PET-OMat-S (machine-learned potential) run on TiHfGeSi3 in No. 5 finished: volume of the conventional unit cell = 188.6 Å³, number of formula units Z = 2, volume per atom = 15.72 Å³
PET-OMAD-S (machine-learned potential) run on indium aluminum nitride InAlN2 in No. 166 finished: volume of the conventional unit cell (hexagonal axes) = 124.5 Å³, number of formula units Z = 3
r2SCAN+D4 run on (H2O2)(Cl2)2 in P21/c finished: volume of the conventional unit cell = 307.0 Å³, number of formula units Z = 2
r2SCAN meta-GGA run on W-Cr compound WCr2 in No. 139 finished: volume of the conventional unit cell (Z = 2) = 80.64 Å³
HSE06 hybrid DFT run on HfRuIr6 in P4/mmm finished: volume of the conventional unit cell = 116.4 Å³, number of formula units Z = 1
HSE06 hybrid DFT run on lithium thallium gallium fluoride LiTl2GaF6 in No. 225 finished: volume of the conventional unit cell = 573.6 Å³, number of atoms in the cell = 40, volume per atom = 14.34 Å³
r2SCAN0 run on Cs3LuCl6 in Fm-3m finished: volume of the conventional unit cell (40 atoms) = 1572 Å³
PBEsol+D3 run on strontium lanthanum lead oxide SrLa2PbO6 in No. 148 finished: volume of the conventional unit cell (hexagonal axes, 30 atoms) = 494.7 Å³
DFT (PBEsol) run on Ba-Sn-Bi compound Ba2SnBi2 in No. 12 finished: volume of the conventional unit cell = 765.8 Å³, number of formula units Z = 4
r2SCAN meta-GGA run on MgZn4S5 in I-4m2 finished: volume of the conventional unit cell = 403.2 Å³, number of atoms in the cell = 20
MACE-MPA-0 (machine-learned potential) run on Au3Sb2 in Ibam finished: volume of the conventional unit cell = 469.3 Å³, number of formula units Z = 4
r2SCAN meta-GGA run on Ni3Zn in I4/mmm finished: volume of the conventional unit cell = 88.24 Å³, number of atoms in the cell = 8, volume per atom = 11.03 Å³
SCAN run on BaCu2Ga in R-3m finished: volume of the conventional unit cell (hexagonal axes, Z = 3) = 265.5 Å³, volume per atom = 22.12 Å³
DFT (PBEsol) run on strontium lanthanum titanium oxide SrLa2TiO6 in No. 12 finished: volume of the conventional unit cell (20 atoms) = 285.7 Å³
r2SCAN meta-GGA run on thallium barium tantalum oxide TlBa2TaO6 in No. 87 finished: volume of the conventional unit cell = 299.0 Å³, number of atoms in the cell = 20
r2SCAN meta-GGA run on GaKGeTe4 in No. 82 finished: volume of the conventional unit cell = 530.9 Å³, number of formula units Z = 2
GFN1-xTB (tight binding) run on InBGaAl2P5 in R3m finished: volume of the conventional unit cell (hexagonal axes) = 620.1 Å³, number of formula units Z = 3
PBE0 run on alamosite (PbSiO3) finished: volume of the conventional unit cell = 916.8 Å³, number of atoms in the cell = 60
r2SCAN meta-GGA run on La12Co6Pb in Im-3 finished: volume of the conventional unit cell (38 atoms) = 1067 Å³, volume per atom = 28.07 Å³
MACE-MPA-0 (machine-learned potential) run on Sn8Sb4Br3Cl in R-3m finished: volume of the conventional unit cell (hexagonal axes) = 1523 Å³, number of formula units Z = 3
DFT (PBEsol) run on MgYAlGe2 in P3m1 finished: volume of the conventional unit cell = 106.5 Å³, number of formula units Z = 1
MS0 run on TiSiO4 in I-4m2 finished: volume of the conventional unit cell (Z = 2) = 121.4 Å³
r2SCAN meta-GGA run on HgAsP in No. 92 finished: volume of the conventional unit cell = 599.3 Å³, number of atoms in the cell = 24
r2SCAN meta-GGA run on ordered Hf0.5Zr0.5Sb0.5As0.5 in No. 187 finished: volume of the conventional unit cell (8 atoms) = 176.3 Å³